Simulation summary

WC gives AuLi₃ [Pm-3m, #221] a unit cell volume (Z = 1) of 61.18 Å³.

N12 predicts that In₃Al₂Ga₂P₂As₅ [Cm, #8] has a unit cell volume of 667.5 Å³ and a number of formula units Z of 2.

MACE-MPA-0 (machine-learned potential) gives Ir₂PtNi [Pmm2, #25] a unit cell volume (Z = 1) of 56.01 Å³.

DFT-r2SCAN gives Ti6CS2 [C2/m] a unit cell volume of 248.4 Å³ and a number of formula units Z of 2.

r2SCAN+D3(BJ) gives ordered Ta₀.₂₅Nb₀.₇₅S₂ [Imm2, #44] a unit cell volume (24 atoms) of 459.6 Å³.

PET-MAD-S 1.6 (machine-learned potential) gives HfV6Sn6 [P6/mmm] a unit cell volume of 233.6 Å³ and a number of formula units Z of 1.

DFT-r2SCAN gives Pd₃Co [P6₃/mmc, #194] a unit cell volume (8 atoms) of 113.7 Å³.

r2SCAN0 predicts that BeF₂ [P4₂/mnm, #136] has a unit cell volume (Z = 16) of 739.2 Å³ and a volume per atom of 15.40 Å³.

DFT-r2SCAN predicts that Sc₂PtCu₂ [I4/mmm, #139] has a unit cell volume of 160.1 Å³, a number of atoms in the cell of 10 and a volume per atom of 16.01 Å³.

DFT-PBEsol predicts that TiNbSi₂ [C2/m, #12] has a unit cell volume of 119.1 Å³, a number of atoms in the cell of 8 and a volume per atom of 14.89 Å³.

r2SCAN+rVV10 gives LaPtAu [Imma, #74] a unit cell volume (12 atoms) of 249.7 Å³ and a volume per atom of 20.81 Å³.

MACE-MPA-0 (machine-learned potential) gives Pb₂SnNb₃O₉ [P4/mmm, #123] a unit cell volume (15 atoms) of 209.2 Å³ and a volume per atom of 13.94 Å³.